Formula & Space group & System & Method & Volume per atom [Å³ per atom] \\
\hline
monoclinic Cd1 Ge1 S1 Se1 Sn2 Te2 & Pm & 2/2 superlattice & rev-vdW-DF2 & 27.5 \\
orthorhombic Al9 Ti2 W1 & Fmmm & - & r²SCAN & 15.3 \\